With r2SCAN, we obtain for Cs$_{5}$TaCu$_{2}$P$_{4}$ in No. 14 a ρ of 4.47 g/cc and a cohesive energy of the solid of 3.23 eV/atom. With r2SCAN, we obtain for Ti$_{2}$B$_{2}$C in No. 166 a ρ of 4.68 g/cc, an energy above the convex hull of competing phases of 9 meV/atom, a cohesive energy of the solid of 6.93 eV/atom and a DOS at E$_{F}$ of 0.10 per eV per atom. With PBE, we obtain for Cs$_{6}$HgBi$_{2}$ in No. 225 a ρ of 4.45 g/cc, an energy above the convex hull of competing phases of 262 meV/atom, a cohesive energy of the solid of 1.14 eV/atom and a DOS at E$_{F}$ of 1.32 per eV per atom. With r²SCAN+U, we obtain for CuNi$_{2}$(PO$_{4}$)$_{2}$ in No. 2 a ρ of 4.33 g/cc. Calculations on ZrRu$_{3}$B in No. 221 with r2SCAN yield a ρ of 9.74 g/cc, a cohesive energy of the solid of 6.65 eV/atom and a DOS at E$_{F}$ of 0.42 per eV per atom. With r2SCAN, we obtain for NpTcB$_{4}$ in No. 55 a ρ of 10.06 g/cc, a cohesive energy of the solid of 6.52 eV/atom and a DOS at E$_{F}$ of 0.31 per eV per atom. With r²SCAN+D4, we obtain for α-Cu(IO$_{3}$)$_{2}$ a ρ of 5.34 g/cc and an energy above the convex hull of competing phases of -50 meV/atom. In experiments on it, the density is 5.275 g/cm³ (α, monoclinic). Calculations on Ti3W2N6 in I-4m2 with r2SCAN yield a ρ of 9.07 g/cc, a cohesive energy of the solid of 6.48 eV/atom and a DOS at E$_{F}$ of 0.24 per eV per atom.